Computed values

Ca2Ga2Sn (Cmmm) was studied in r²SCAN, where its field gradient Vzz (Ca) equals -0.78 ×10²¹ V/m², its field gradient's asymmetry (Ca) equals 0.04, its quadrupole coupling size (Ca) equals 0.769 MHz, its highest NQR line (Ca) equals 0.165 MHz, its field gradient Vzz (Ga) equals 5.32 ×10²¹ V/m² and its field gradient's asymmetry (Ga) equals 0.88.
Within r²SCAN, NaLuTe2 (P-3m1) is found to have a formation energy of -1.50 eV/atom.
PdIn2Se4 (C2/c) was studied in r2SCAN+rVV10, where its net magnetic moment equals 0.00 μB/atom.
Within r²SCAN, Sr2AgSbO6 (P21/c) (at a temperature of 300 K) is found to have a lattice thermal conductivity (a) of 5.2 W/(m K), a lattice thermal conductivity (b) of 4.4 W/(m K) and a lattice thermal conductivity (c) of 4.0 W/(m K).
MnTiV4O12 (C2) was studied in r2SCAN+U shifted to the HSE06 gap, where its refractive index at long wavelengths equals 2.16, its electronic permittivity equals 4.68, its refractive index at 589 nm equals 2.31, its birefringence at long wavelengths equals 0.089, its birefringence at 589 nm equals 0.097 and its onset of direct absorption at 1 per μm equals 2.48 eV.
MoFe2Pt (I-4m2) was studied in PBEsol, where its elastic constant C44 equals 145.2 GPa, its Poisson's ratio (Hill average) equals 0.299, its longitudinal speed of sound in a polycrystal equals 5.553 km/s, its transverse speed of sound in a polycrystal equals 2.972 km/s and its elastic Debye temperature equals 421.7 K.
Within vdW-DF3-opt1, the (100) surface of CaPdGa2Ge (I4mm) (8.2 Å film) is found to have a work function of 4.06 eV.
(NH4)2H2P2O6 (Pccn) was studied in r2SCAN+rVV10, where its hole mass (along a) equals 2.7 m_e and its hole mass (along c) equals 4.9 m_e.
Within PBEsol, Li4Pb2S5O (Cm) is found to have a lowest optical phonon at the zone centre (negative if imaginary) of 40.57 cm⁻¹.
RbTlSnCl4 (I4mm) was studied in r2SCAN with spin–orbit coupling, where its valence spin splitting equals 0.00 meV, its conduction spin splitting equals 10 meV and its conduction spin splitting coefficient α equals 0.44 eV Å.
Within r²SCAN, Y16Mg3Ir4Al (R3m) is found to have a mean Bader basin volume (Y) of 22.4 Å³, a mean Bader basin volume (Mg) of 28.1 Å³, a mean Bader basin volume (Ir) of 38.4 Å³ and a mean Bader basin volume (Al) of 48.4 Å³.
Within r2SCAN+U, Lu3U2O10 (C2/m) is found to have an energy above hull of 18 meV/atom and a density of 10.55 g/cm³.
RbK2AmV2O8 (P-3m1) was studied in r2SCAN shifted to the HSE06 gap, where its refractive index at long wavelengths equals 1.83, its electronic permittivity equals 3.35, its refractive index at 589 nm equals 1.88, its birefringence at long wavelengths equals 0.012, its birefringence at 589 nm equals 0.006 and its Abbe number equals 20.
Within r²SCAN, Li2CuAl2 (R-3m) is found to have a permittivity at 633 nm (ε1) of 15 and a permittivity at 633 nm (ε2) of 20.
Cd2SrWO6 (C2/m) was studied in r²SCAN, where its mean distance from the Cd site to its 5 nearest neighbours equals 2.302 Å.
Within r²SCAN, Ti3MnFe4 (P4/mmm) is found to have a volume of 13.5 Å³/atom.